compound & space group & case & functional & remark & result \\
\hline
Ta$_2$S & P4/nmm, #129 & 2D sheet, N = 2 layers & r2SCAN+D3(BJ) & - & energy of cleavage 0.97 J/m^2 \\
MgMn$_2$SSe$_2$ & Imm2, #44 & - & PBEsol+DMFT & not the ground state & long-time d-shell moment in the paramagnet (maximum over sites) 4.823 Bohr magnetons; instantaneous d-shell moment (maximum over sites) 4.841 Bohr magnetons \\
Cd$_3$O$_2$S & Cc, #9 & O interstitial, under the most favorable growth conditions for the defect & r2SCAN with HSE06 band edges & - & defect formation energy at mid-gap 1.95 eV \\
Sc4CuAgGa2 & R-3m & - & r²SCAN & - & interband contribution to ε$_2$ at 3 eV 11; interband contribution to ε$_2$ at 5 eV 9.1 \\
In2GaF6 & C2/m & - & r²SCAN & - & d$_{NN}$(Ga–F) 1.88 Å; d$_{NN}$(In–F) 2.11 Å \\
LaScZrIr2 & I-4m2 & - & r²SCAN & - & ε′(633 nm) 3.1; imaginary part of the relative permittivity at 633 nm 20 \\
TlInS$_2$ & R$\bar{3}$m, #166 & - & HSE06 with spin–orbit coupling & - & S$_{undoped}$(600 K) with DOS scattering 127 uV/K; S$_{undoped}$(900 K) with DOS scattering 110 uV/K \\
Y$_3$Mg$_3$Ir$_2$Zn & P$\bar{6}$2m, #189 & - & r²SCAN & - & partial DOS of Y 4d states at E$_F$ per eV and Y atom 0.84; partial DOS of Ir 5d states at E$_F$ per eV and Ir atom 0.28; partial DOS of Zn 3d states at E$_F$ per eV and Zn atom 0.007 \\
ScHf$_2$Rh$_4$Zn & R$\bar{3}$m, #166 & - & r²SCAN & - & average QTAIM atomic volume of Sc 9.5 Å^3; average QTAIM atomic volume of Hf 12.8 Å^3; average QTAIM atomic volume of Rh 20.1 Å^3; average QTAIM atomic volume of Zn 12.6 Å^3 \\
CdAlAsS & R3m, #160 & - & r2SCAN+rVV10 & - & volumetric mass density 4.33 g/cm^3; cohesive energy (E$_{coh}$) 3.54 eV/atom \\
Ba2ZnZrTe5 & Cmc21 & - & r2SCAN+rVV10 & - & E$_f$ -1.39 eV/atom \\
CuGaSnSe4 & I-4 & at 600 K & r2SCAN+rVV10 & - & phonon thermal conductivity along the a axis 2.3 W/(m·K); LTC along the b-axis 2.3 W/(m·K); c-axis lattice thermal conductivity 2.7 W/(m·K) \\
CaLa6Y & P4/mmm & - & r²SCAN & - & V/N 38.9 Å^3/atom \\
BaMgAgGe$_2$ & I$\bar{4}$m2, #119 & - & r²SCAN & - & a-axis plasma energy 4.2 eV; plasma frequency ω$_p$ along c 3.7 eV \\
AuAsTe$_4$ & C2/m, #12 & uniaxially strained by +1.5% along [100] & WC & - & electronic DOS in a window of about ±0.2 eV centered on the Fermi energy 0.519 states/eV per atom; ΔE vs. the undeformed cell 0.652 meV per atom; applied uniaxial stress (σ > 0 for tension) 0.547 GPa \\
Ga2BiAs & I-42d & - & r2SCAN+rVV10 & - & interband contribution to ε$_2$ at 0.5 eV 3.1; interband contribution to ε$_2$ at 0.75 eV 3.2; interband contribution to ε$_2$ at 1 eV 3.6; interband contribution to ε$_2$ at 1.25 eV 4.8; interband contribution to ε$_2$ at 1.5 eV 13; interband contribution to ε$_2$ at 2 eV 17 \\